DFT results

Formula	Space group	Theory	Magnetic moment [μB per formula unit]
Mn2TiZrGe2	Amm2, orthorhombic	DFT-r2SCAN	5.41